Crystal & Symmetry & Method & Result \\
\hline
YScZr$_2$As$_4$ & P2/m, monoclinic & r2SCAN & ⟨V$_{Bader}$⟩(Y) 14.8 Å3; ⟨V$_{Bader}$⟩(Sc) 11.5 Å3; ⟨V$_{Bader}$⟩(Zr) 14.6 Å3; ⟨V$_{Bader}$⟩(As) 28.8 Å3 \\
LaNiIrGa$_2$ & I$\bar{4}$m2, tetragonal & r2SCAN & ⟨V$_{Bader}$⟩(La) 21.4 Å3; ⟨V$_{Bader}$⟩(Ni) 14.8 Å3; ⟨V$_{Bader}$⟩(Ir) 22.9 Å3; ⟨V$_{Bader}$⟩(Ga) 16.0 Å3 \\
Ba$_2$IrAl$_2$ & R$\bar{3}$m, rhombohedral & r2SCAN & ⟨V$_{Bader}$⟩(Ba) 44.0 Å3; ⟨V$_{Bader}$⟩(Ir) 43.2 Å3; ⟨V$_{Bader}$⟩(Al) 14.4 Å3 \\
NaHgNpBr$_6$ & P312, trigonal & r2SCAN+U & ⟨V$_{Bader}$⟩(Na) 9.4 Å3; ⟨V$_{Bader}$⟩(Hg) 21.9 Å3; ⟨V$_{Bader}$⟩(Np) 22.3 Å3; ⟨V$_{Bader}$⟩(Br) 38.8 Å3 \\
Sc$_5$TiZn$_6$ & Cmmm, orthorhombic & r2SCAN & ⟨V$_{Bader}$⟩(Sc) 12.1 Å3; ⟨V$_{Bader}$⟩(Ti) 14.1 Å3; ⟨V$_{Bader}$⟩(Zn) 23.5 Å3 \\
Y$_5$Co$_2$Si & I4/mcm, tetragonal & r2SCAN & ⟨V$_{Bader}$⟩(Y) 19.2 Å3; ⟨V$_{Bader}$⟩(Co) 27.3 Å3; ⟨V$_{Bader}$⟩(Si) 38.1 Å3 \\
La$_3$Pd$_2$Sn$_7$ & Cmmm, orthorhombic & r2SCAN & ⟨V$_{Bader}$⟩(La) 24.4 Å3; ⟨V$_{Bader}$⟩(Pd) 22.6 Å3; ⟨V$_{Bader}$⟩(Sn) 27.9 Å3 \\
LaMgIn$_6$ & P4/mmm, tetragonal & r2SCAN & ⟨V$_{Bader}$⟩(La) 24.1 Å3; ⟨V$_{Bader}$⟩(Mg) 8.4 Å3; ⟨V$_{Bader}$⟩(In) 29.1 Å3 \\